crystal; space group; theory; plasma frequency [eV]; rms Fermi velocity [×10⁵ m/s]; resistivity times mean free path [×10⁻¹⁶ Ω m²]; lowest plasma frequency [eV]; highest plasma frequency [eV]; resistivity times mean free path along best axis [×10⁻¹⁶ Ω m²]
SrAu6Ge; No. 166; r2SCAN; 4.60; 7.27; 18.1; 3.47; 5.07; 15.7